Computed values

We ran r2SCAN+rVV10 on Ga2Hg3I2 (space group P2/m, #10) and found that its nearest neighbours (Hg–Ga) is 2.61 Å and its nearest neighbours (Ga–I) is 2.83 Å.

When electrons in ZnAlPSe (space group R3m) is calculated with r2SCAN+SOC, the highest power factor over relaxation time (300 K) is 8.7 ×10¹⁰ W/(m K² s), the highest power factor over relaxation time (600 K) is 30 ×10¹⁰ W/(m K² s) and the highest power factor over relaxation time (900 K) is 66 ×10¹⁰ W/(m K² s).

When AuRu2Ta (space group P4/mmm, #123) is calculated with hybrid DFT (HSE06), the calculated band gap is 0.00 eV.

We ran GLLB-SC on ordered Zn0.5Cd0.5S0.25Se0.25Te0.5 (space group Amm2, #38) (-2.4% biaxial strain parallel to (001)) and found that its hole mass (harmonic mean over directions) is 0.231 m_e.

We ran DFT (r2SCAN) on HfV2 (space group I4_1/amd, #141) and found that its net moment is 0.00 μB per atom.

We ran r2SCAN+rVV10 on non-crystalline Hf0.67Al0.25Zr0.08O0.786N0.726 (remark: a learned potential made the glass) and found that its density is 8.275 g/cm³, its Young's modulus is 164.306 GPa, its mean coordination of the cations is 5.517, its mean bond length is 2.081 Å and its formation energy is -2.605 eV/atom.

We ran r2SCAN+rVV10 with HSE06 band edges on monolayer ZrS2 on Nb(100) (remark: the sheet didn't stay whole; this method failed a lab check: a barrier's change between two contacts, against spectra) and found that its electron barrier is 0.617 eV and its hole barrier is 1.369 eV.

When AsGeP (space group P2_1, #4) is calculated with r2SCAN+rVV10, the volume is 22.5 Å³ per atom.

We ran vdW-DF3-opt2 on YHO (space group R-3m) and found that its density is 4.67 g/cm³ and its energy above competing phases is 19 meV/atom.

We ran DFT (r2SCAN) on LaN2Pu (space group R-3m, #166) and found that its calculated band gap with spin-orbit coupling is 0.00 eV.

We ran the Wannier-Mott model (on r2SCAN's masses and permittivity) on Ga2Se2Te (space group Cc, #9) and found that its binding energy of the exciton by the Wannier-Mott model is 0.0133 eV and its radius of the exciton by the Wannier-Mott model is 58.0 Å.

We ran DFT (r2SCAN) on In7IrO8V (space group F-43m, #216) and found that its bulk modulus is 131 GPa.

When CaO6Pt3 (space group Cmmm, #65) is calculated with r2SCAN+SOC (remark: The undoped crystal's own electrons and holes change the coefficient by 10 μV/K or more up to 10¹⁸ per cm³ at 300 K, up to 10²⁰ at 600 K and up to 10²⁰ at 900 K, and the second set's often at heavier doping and lower temperature too. Those values hang on the gap, and on giving electrons and holes the same relaxation time. r2SCAN usually makes a gap too narrow. HSE06 gives these bands a gap of 1.02 eV), the undoped conductivity over relaxation time (300 K) is 0.057 ×10¹⁸ per Ω m s, the undoped conductivity over relaxation time (600 K) is 1.6 ×10¹⁸ per Ω m s and the undoped conductivity over relaxation time (900 K) is 5.8 ×10¹⁸ per Ω m s.

When AmH9Re (space group P6_3/mmc, #194) is calculated with DFT (r2SCAN), the electron density of states mass is 0.45 m_e, the effective density of conduction states at 300 K is 7.5e+18 per cm³, the distance to the next conduction band of its spin is 0.98 eV, the distance to the conduction bottom of the other spin is 0.46 eV, the hole mass is 1.8 m_e and the hole density of states mass is 1.5 m_e.

We ran hybrid DFT (HSE06) on N2PuTeZr (space group P2_1/m, #11) and found that its calculated band gap is 0.33 eV.

When Ag2IrMg6 (space group P-3m1, #164) is calculated with DFT (PBEsol) (remark: without LO-TO splitting), the top optical phonon is 298 cm⁻¹.

When BaCo2GeP (space group I4mm) is calculated with DFT (PBEsol), the lowest optical phonon at the zone centre (negative if imaginary) is 99.85 cm⁻¹, the resistivity from phonons at 300 K (in the basal plane) is 22.08 μΩ cm, the resistivity from phonons at 300 K (along c) is 37.86 μΩ cm, the electron-phonon coupling constant λ is 0.293 and the electrons' mean free path at 300 K is 7.322 nm.

When Rb2Rh(IO3)6 (space group R-3) is calculated with DFT (r2SCAN), the electron density of states mass is 19 m_e, the effective density of conduction states at 300 K is 2.1e+21 per cm³, the distance to the next conduction band of its spin is 2.18 eV, the hole mass is 35 m_e, the hole density of states mass is 19 m_e and the effective density of valence states at 300 K is 2.1e+21 per cm³.

When FeHfPt2 (space group P4/mmm, #123) is calculated with DFT (r2SCAN), the shear modulus is 97.8 GPa, the Young's modulus is 253 GPa, the Poisson ratio is 0.29, the density is 16.8 g/cm³, the hydrostatic bulk modulus is 204 GPa and the universal anisotropy index is 0.60.

We ran DFT (r2SCAN) on O8SnTi3 (space group Cmmm, #65) and found that its density is 4.99 g/cm³, its energy above competing phases is 35 meV/atom and its cohesive energy is 6.26 eV/atom.

When ZnGaAlTeSe3 (space group P1) is calculated with r2SCAN+rVV10, the volume is 25.4 Å³ per atom.

When LaMoN3 (space group R3c, #161) is calculated with DFT (r2SCAN), the strongest Raman line is 389 cm-1, the strongest Raman line percent of area is 28, the strongest Raman line efficiency is 17000 ×10⁻⁹ per cm per sr, the total Raman efficiency is 59000 ×10⁻⁹ per cm per sr and the mean electronic permittivity is 11.79.

We ran DFT (r2SCAN) on LaNi2SbSn (space group P4/nmm, #129) and found that its states at the Fermi level per eV per atom of its element (Sb 5p) is 0.30.

We ran DFT (r2SCAN) on delafossite CuGaO2 and found that its relative energy of the chalcopyrite form is 177 meV per atom.

We ran r2SCAN+SOC on quaternary Heusler CoFeGaMn (space group F-43m, #216) and found that its orbital moments (spins along [1 −1 1], Co) is 0.055 μB and its orbital moments (spins along [110], Co) is 0.056 μB.

When Fe2PdSn (space group Cmcm, #63) is calculated with DFT (r2SCAN), the net moment is 1.43 μB per atom.

We ran DFT (r2SCAN) on the O 1s core level of BiScO3 (space group C2/c) (reference: IrO2, in space group 136) and found that its binding energy from the valence band top is 527.71 eV, its binding energy shift is -2.29 eV, its initial state part of the shift is -3.38 eV and its screening part of the shift is 1.09 eV.

We ran Boltzmann equation in the hybrid HSE06 on ordered Mg0.125Zn0.875Se (space group F-43m, #216) and found that its ratio of the best direction's lattice thermal conductivity to the worst's at 300 K by the Boltzmann equation in HSE06 is 1.00, its lattice thermal conductivity in its worst direction at 300 K by the Boltzmann equation in HSE06 is 12.56 W/(m K), its mean width of the phonons, as a share of their frequency, at 300 K by the Boltzmann equation in HSE06 is 0.90 %, its mean lattice thermal conductivity at 300 K by the Boltzmann equation in HSE06 is 12.56 W/(m K) and its mean lattice thermal conductivity in HSE06 at 300 K in grains of 20 nm is 3.18 W/(m K).

We ran hybrid DFT (HSE06) on Na3Pr2Se6Sm (space group C2/m, #12) (remark: 4f levels left out) and found that its calculated band gap is 2.52 eV.

We ran optB88-vdW on Ba2Zn3S5 (space group Cmmm) and found that its density of states within about 0.2 eV of the Fermi level is 0.166 states/eV per atom.

When ordered Hf0.5Ti0.5In0.5Al0.5 (space group P4mm, #99) is calculated with DFT (r2SCAN), the elastic constant (C11) is 188 GPa, the elastic constant (C12) is 75.4 GPa, the elastic constant (C13) is 69.3 GPa, the elastic constant (C33) is 181 GPa, the elastic constant (C44) is 86.3 GPa and the elastic constant (C66) is 42.1 GPa.

Measurements on GaF3 (R-3c) find a band gap of 9.8 eV. When GaF3 (space group Pnma) is calculated with DFT (r2SCAN), the calculated band gap is 6.18 eV.